Computed values

With SCAN+rVV10, we obtain for BaZnO2 (space group P3121) a volume of the unit cell of 199.2 Å³ and a number of formula units Z of 3.
Calculations on orthorhombic GaAl5As3P3 (space group #25) with DFT (LDA) yield a volume of the unit cell (Z = 1) of 253.2 Å³.
With PET-OMat-S (machine-learned potential), we obtain for tetragonal ZrCuGe (space group #139) a volume of the unit cell of 198.9 Å³ and a number of formula units Z of 4.
Calculations on tetradymite-type Bi2SeTe2 with optB88-vdW yield a volume of the unit cell (hexagonal axes, Z = 3) of 519.2 Å³.
Calculations on rhombohedral Pb3ZnS4 (space group #166) with PET-MAD-S 1.6 (machine-learned potential) yield a volume of the unit cell (hexagonal axes) of 570.6 Å³ and a number of atoms in the cell of 24.
Calculations on orthorhombic VCl2I2 (space group #65) with PET-OMat-S+D3(BJ) (machine-learned potential) yield a volume of the unit cell (Z = 2) of 278.7 Å³ and a volume per atom of 27.87 Å³.
Calculations on 1T-cobalt ditelluride with r2SCAN+rVV10 yield a volume of the unit cell (3 atoms) of 67.41 Å³.
With DFT-PBEsol, we obtain for monoclinic In2Ti2O7 (space group #12) a volume of the unit cell of 299.4 Å³ and a number of formula units Z of 2.